Computed values

When barium hexatitanate (space group P-1) is calculated with r²SCAN, the specific heat capacity at 300 K is 0.599 J/(g K).
We ran r²SCAN on BaMnOsO6 (space group P312) (-3% biaxial strain in the (0001) plane) and found that its lattice parameter a is 4.953 Å, its c-axis lattice parameter is 5.929 Å, its crystal density is 6.307 g/cm^3, its ⟨dNN⟩ is 1.968 Å, its minimum distance from Os to its nearest neighbors is 1.917 Å and its first-shell Os bond distance (max.) is 1.917 Å.
When an intermetallic CaTi2Ir2(100) slab (space group I4/mmm) (6.3-Å-thick slab) is calculated with GGA-PBEsol, the electronic DOS in a window of about ±0.2 eV centered on the Fermi energy is 1.042 states/eV per atom.
When lanthanum ruthenium rhodium silicide (LaRuRhSi2) (space group I-4m2) is calculated with r²SCAN, the Rh–Si nearest-neighbor distance is 2.39 Å, the Ru–Si nearest-neighbor distance is 2.39 Å and the La–Si nearest-neighbor distance is 3.26 Å.
We ran r2SCAN+U on Cs2VF6 (space group Immm) and found that its energy above the convex hull is 0.0 meV per atom and its crystal density is 3.94 g/cm^3.
We ran r²SCAN on NiPt2 (space group Immm) and found that its saturation magnetization is 0.48 T and its spin polarization at the Fermi level is -52 %.
When crystalline ZrAlC2 on amorphous HfSiO4 with 2 O/nm² between them is calculated with r2SCAN with HSE06 band edges (remark: a learned potential made the glass; doubtful), the hole barrier height is 4.86 eV.
When cubic copper oxyselenite is calculated with a learned potential, on slabs that it relaxed and DFT didn't, the weighted surface energy ⟨γ⟩ from the Wulff construction (slabs optimised with an ML potential, not with DFT) is 0.82 J m-2, the Wulff area fraction of the main facet family from slabs relaxed with a machine-learning potential but not with DFT is 42 %, the equilibrium crystal shape (ECS) flatness (slabs relaxed by ML potential, not DFT) is 1, the Wulff shape elongation (MLIP-relaxed slabs, no DFT relaxation) is 1 and the Wulff shape sphericity (MLIP-relaxed slabs, no DFT relaxation) is 0.95.
We ran HSE on intermetallic Ag2Al (space group P2/m) and found that its electronic DOS in a window of about ±0.4 eV centered on the Fermi energy is 0.233 states/eV per atom.
We ran r2SCAN+rVV10 on C3H7MgNO7 (space group P212121) and found that its effective mass of electrons is 5.80 m_e.
We ran r2SCANh on LiNb(BO3)2 (space group R-3) and found that its mean atomic volume is 10 A^3/atom.
We ran r²SCAN on neptunium silver antimonide (NpAgSb2) (space group P4/nmm) and found that its net magnetization is 0.0 μ_B/atom.
When intermetallic Ba2MgGa2 (space group Immm) is calculated with r²SCAN, the energy above the convex hull is 63 meV per atom, the cohesive energy (E_coh) is 2.65 eV atom⁻¹ and the crystal density is 4.33 g/cm^3.
We ran r²SCAN on scandium gallium aluminum arsenide (Sc2Ga2AlAs5) (space group I-4m2) and found that its calculated energy gap is 1.1 eV.
We ran r²SCAN on intermetallic Sc2IrPd (space group P4/mmm) and found that its elastic constant C11 is 241 GPa, its elastic constant C12 is 104 GPa, its elastic constant C13 is 106 GPa, its elastic constant C33 is 234 GPa, its elastic constant C44 is 59.3 GPa and its elastic constant C66 is 28.8 GPa.
When MgGeP2 (space group I-42d) is calculated with r²SCAN, the slope of ω(P) for the highest-energy phonon is 7.3 cm-1/GPa, the Gruneisen parameter of the highest phonon mode is 1.33, the minimum mode Grüneisen parameter for frequencies at or above 50 cm-1 is -1.3 and the volumetric elastic modulus is 71 GPa.